LiY₄RhSi₄ (lithium yttrium rhodium silicide) (P2₁/m) by r²SCAN -> spin polarisation of the current, negative for the minority spin 11 %
Li-Pb compound Li₁₃Pb₃ (R-3m) by r²SCAN -> spin polarisation of the current, negative for the minority spin 0.0 %, lowest plasma frequency of any direction 2.78 eV, highest plasma frequency of any direction 4.42 eV, resistivity times mean free path 19.1 10⁻¹⁶ Ω m², resistivity times mean free path, along the best axis 15.5 10⁻¹⁶ Ω m², resistivity times mean free path, along the worst axis 36.0 10⁻¹⁶ Ω m²
SrPtGa6 (P4/mmm) by r²SCAN+rVV10 -> spin polarisation of the current, negative for the minority spin 0.0 %, root-mean-square Fermi velocity 9.14 10⁵ m/s, lowest plasma frequency of any direction 3.70 eV, resistivity times mean free path 16.0 10⁻¹⁶ Ω m², resistivity times mean free path, along the best axis 12.6 10⁻¹⁶ Ω m², resistivity times mean free path, along the worst axis 33.8 10⁻¹⁶ Ω m²
ClHLa (P4/nmm) by r²SCAN -> spin polarisation of the current, negative for the minority spin 0.0 %, lowest plasma frequency of any direction 0.61 eV, highest plasma frequency of any direction 2.54 eV, resistivity times mean free path 36.0 10⁻¹⁶ Ω m², resistivity times mean free path, along the best axis 25.3 10⁻¹⁶ Ω m², resistivity times mean free path, along the worst axis 243.1 10⁻¹⁶ Ω m²
FeRh4Ir (P4/mmm) by r²SCAN -> spin polarisation of the current, negative for the minority spin 0.0 %, lowest plasma frequency of any direction 3.27 eV, highest plasma frequency of any direction 6.13 eV, resistivity times mean free path 7.4 10⁻¹⁶ Ω m², resistivity times mean free path, along the best axis 5.8 10⁻¹⁶ Ω m², resistivity times mean free path, along the worst axis 15.9 10⁻¹⁶ Ω m²
CCl₄Zr₃ (P3m1) by r²SCAN -> spin polarisation of the current, negative for the minority spin 0.0 %, lowest plasma frequency of any direction 0.12 eV, highest plasma frequency of any direction 2.73 eV, resistivity times mean free path 54.0 10⁻¹⁶ Ω m², resistivity times mean free path, along the best axis 36.1 10⁻¹⁶ Ω m², root-mean-square Fermi velocity 4.25 10⁵ m/s
Sc-Ir-Al compound ScIrAl₅ (P4/mmm) by r²SCAN -> spin polarisation of the current, negative for the minority spin 0.0 %, lowest plasma frequency of any direction 3.70 eV, highest plasma frequency of any direction 5.19 eV, resistivity times mean free path 16.5 10⁻¹⁶ Ω m², resistivity times mean free path, along the best axis 14.0 10⁻¹⁶ Ω m², resistivity times mean free path, along the worst axis 25.8 10⁻¹⁶ Ω m²
NaCaCu₂O₄ (sodium calcium copper oxide) (Amm2) by r²SCAN -> spin polarisation of the current, negative for the minority spin 0.0 %, lowest plasma frequency of any direction 0.51 eV, highest plasma frequency of any direction 5.12 eV, resistivity times mean free path 26.2 10⁻¹⁶ Ω m², resistivity times mean free path, along the best axis 9.0 10⁻¹⁶ Ω m², resistivity times mean free path, along the worst axis 632.2 10⁻¹⁶ Ω m²